- Ba₂LaNbO₆ (#12), under uniaxial strain of +2% in the [010] direction, other dimensions fixed: DFT-PBEsol lowest zone-center optical phonon frequency (negative if imaginary) 50.79 cm-1, relative permittivity εr (electronic contribution, averaged over directions) 4.921, direction-averaged n(0) 2.218
- Ti₂FeN (#194): DFT-r2SCAN (remark: doubtful) lowest zone-center optical phonon frequency (negative if imaginary) 51.14 cm-1
- HfTiGe2Te2 (P4mm): DFT-HSE06 lowest zone-center optical phonon frequency (negative if imaginary) 90.15 cm-1
- Li₂BeZnSb₂ (#115): DFT-PBEsol lowest zone-center optical phonon frequency (negative if imaginary) 57.15 cm-1
- Ba2CrNbO6 (Fm-3m): WC (remark: not the ground state) lowest zone-center optical phonon frequency (negative if imaginary) 130.6 cm-1
- Cs₃VO₄ (#121): LDA+U lowest zone-center optical phonon frequency (negative if imaginary) -27.96 cm-1, relative permittivity εr (electronic contribution, averaged over directions) 3.193, direction-averaged n(0) 1.787, ne − no 0.003
- YAl₂ (#191), (0001) in-plane biaxial strain of -1%: DFT-HSE06 lowest zone-center optical phonon frequency (negative if imaginary) 156.1 cm-1
- PtSbSe (#156): DFT-r2SCAN lowest zone-center optical phonon frequency (negative if imaginary) 97.54 cm-1
- CaCoSn (P4/nmm): DFT-HSE06 lowest zone-center optical phonon frequency (negative if imaginary) 81.67 cm-1
- Ga4PBi3 (R3m): PET-MAD-S 1.6 (machine-learned potential) lowest zone-center optical phonon frequency (negative if imaginary) 32.99 cm-1
- PbBiF₅ (#15): DFT-PBEsol lowest zone-center optical phonon frequency (negative if imaginary) -37.01 cm-1, relative permittivity εr (electronic contribution, averaged over directions) 2.974, direction-averaged n(0) 1.724
- CaTe (#194): DFT-HSE06 lowest zone-center optical phonon frequency (negative if imaginary) 83.79 cm-1
- ordered Si₂.₅Ge₁.₅C (#160), under 6 GPa: DFT-PBEsol lowest zone-center optical phonon frequency (negative if imaginary) 51.43 cm-1
- BeCd₃S₂Te₂ (#42): DFT-PBEsol lowest zone-center optical phonon frequency (negative if imaginary) 45.29 cm-1
- AgF (#194): WC lowest zone-center optical phonon frequency (negative if imaginary) 69.88 cm-1
- AgCr4NiS8 (F-43m), on the lattice of AgCr4NiSe8: PET-OMat-S (machine-learned potential) lowest zone-center optical phonon frequency (negative if imaginary) 66.50 cm-1
- Hg₂Zn₂Se₃Te (#8): DFT-r2SCAN lowest zone-center optical phonon frequency (negative if imaginary) 20.14 cm-1
- AgNCO (#11), (001) in-plane biaxial strain of +2%: HSE06+D3 lowest zone-center optical phonon frequency (negative if imaginary) 41.60 cm-1
- Pd₂AuSn₂ (#164): PET-OMat-S (machine-learned potential) lowest zone-center optical phonon frequency (negative if imaginary) 62.81 cm-1
- Cs₂KRbAu₂P₂ (#6): DFT-HSE06 lowest zone-center optical phonon frequency (negative if imaginary) 26.56 cm-1
- Ti₃Ge (#223): PET-OMat-S (machine-learned potential) lowest zone-center optical phonon frequency (negative if imaginary) 125.1 cm-1
- KTaO3 (Pm-3m), started as P4mm: DFT (LDA) (remark: doubtful) lowest zone-center optical phonon frequency (negative if imaginary) 114.2 cm-1
- PbGeSi₄ (#156): DFT-r2SCAN lowest zone-center optical phonon frequency (negative if imaginary) 29.17 cm-1
- Ta₂W₂Cu (#12): DFT-r2SCAN lowest zone-center optical phonon frequency (negative if imaginary) 73.89 cm-1